With GGA-PBEsol, we obtain for Hf2Pb in I4/mmm a ħω_p (minimum over directions) of 3.15 eV, a maximum directional plasma frequency ωp,max of 4.20 eV, an rms group velocity of electrons at the Fermi energy of 4.01 10⁵ m/s, a ρ × λ of 13.6 10⁻¹⁶ Ω m², a ρ0λ along the optimal transport axis of 11.7 10⁻¹⁶ Ω m² and a ρ × λ (worst-case axis) of 20.3 10⁻¹⁶ Ω m².
With GGA-PBEsol, we obtain for ZrNiP in Pnma a ħω_p (minimum over directions) of 1.98 eV, a maximum directional plasma frequency ωp,max of 2.77 eV, an rms group velocity of electrons at the Fermi energy of 2.54 10⁵ m/s, a ρ × λ of 22.3 10⁻¹⁶ Ω m², a ρ0λ along the optimal transport axis of 17.0 10⁻¹⁶ Ω m² and a ρ × λ (worst-case axis) of 32.7 10⁻¹⁶ Ω m².